DFT results

* HgBeTe2 in I-42d, electrons: r²SCAN with spin–orbit coupling absolute Seebeck coefficient S(T = 600 K) at doping level N = 1e+18 cm⁻³ -609 μV/K, absolute Seebeck coefficient S(T = 600 K) at doping level N = 1e+19 cm⁻³ -412 μV/K, absolute Seebeck coefficient S(T = 600 K) at doping level N = 1e+20 cm⁻³ -223 μV/K, absolute Seebeck coefficient S(T = 600 K) at doping level N = 1e+21 cm⁻³ -78 μV/K
* monoclinic Sr2Sb2O2Se3 in C2/m, No. 12, holes: HSE06 with spin–orbit coupling absolute Seebeck coefficient S(T = 600 K) at doping level N = 1e+18 cm⁻³ 517 μV/K, absolute Seebeck coefficient S(T = 600 K) at doping level N = 1e+19 cm⁻³ 323 μV/K, absolute Seebeck coefficient S(T = 600 K) at doping level N = 1e+20 cm⁻³ 158 μV/K, absolute Seebeck coefficient S(T = 600 K) at doping level N = 1e+21 cm⁻³ 59 μV/K
* monoclinic Al(TeO3)F in P2_1/c, No. 14, conduction electrons: HSE06 with spin–orbit coupling absolute Seebeck coefficient S(T = 600 K) at doping level N = 1e+18 cm⁻³ -741 μV/K, absolute Seebeck coefficient S(T = 600 K) at doping level N = 1e+19 cm⁻³ -543 μV/K, absolute Seebeck coefficient S(T = 600 K) at doping level N = 1e+20 cm⁻³ -346 μV/K, absolute Seebeck coefficient S(T = 600 K) at doping level N = 1e+21 cm⁻³ -157 μV/K
* orthorhombic La2SnS5 in Pbam, No. 55, conduction electrons: HSE06 with spin–orbit coupling absolute Seebeck coefficient S(T = 600 K) at doping level N = 1e+18 cm⁻³ -398 μV/K, absolute Seebeck coefficient S(T = 600 K) at doping level N = 1e+19 cm⁻³ -216 μV/K, absolute Seebeck coefficient S(T = 600 K) at doping level N = 1e+20 cm⁻³ -83 μV/K
* monoclinic Sr2Sb2O2S3 in C2/m, No. 12, holes: HSE06 with spin–orbit coupling absolute Seebeck coefficient S(T = 600 K) at doping level N = 1e+18 cm⁻³ 559 μV/K, absolute Seebeck coefficient S(T = 600 K) at doping level N = 1e+19 cm⁻³ 363 μV/K, absolute Seebeck coefficient S(T = 600 K) at doping level N = 1e+20 cm⁻³ 182 μV/K, absolute Seebeck coefficient S(T = 600 K) at doping level N = 1e+21 cm⁻³ 75 μV/K
* HoBi2O4Cl in P4/mmm, holes: r²SCAN with spin–orbit coupling absolute Seebeck coefficient S(T = 600 K) at doping level N = 1e+18 cm⁻³ 695 μV/K, absolute Seebeck coefficient S(T = 600 K) at doping level N = 1e+19 cm⁻³ 497 μV/K, absolute Seebeck coefficient S(T = 600 K) at doping level N = 1e+20 cm⁻³ 304 μV/K, absolute Seebeck coefficient S(T = 600 K) at doping level N = 1e+21 cm⁻³ 145 μV/K
* monoclinic Ba2SnOF6 in Cc, No. 9, holes: HSE06 with spin–orbit coupling (remark: The holes are so heavy that they may hop rather than move in bands, which the calculation assumes) absolute Seebeck coefficient S(T = 600 K) at doping level N = 1e+18 cm⁻³ 762 μV/K, absolute Seebeck coefficient S(T = 600 K) at doping level N = 1e+19 cm⁻³ 564 μV/K, absolute Seebeck coefficient S(T = 600 K) at doping level N = 1e+20 cm⁻³ 365 μV/K, absolute Seebeck coefficient S(T = 600 K) at doping level N = 1e+21 cm⁻³ 161 μV/K
* orthorhombic lanthanum yttriate in Imma, No. 74, conduction electrons: r²SCAN with spin–orbit coupling absolute Seebeck coefficient S(T = 600 K) at doping level N = 1e+18 cm⁻³ -610 μV/K, absolute Seebeck coefficient S(T = 600 K) at doping level N = 1e+19 cm⁻³ -413 μV/K, absolute Seebeck coefficient S(T = 600 K) at doping level N = 1e+20 cm⁻³ -225 μV/K, absolute Seebeck coefficient S(T = 600 K) at doping level N = 1e+21 cm⁻³ -83 μV/K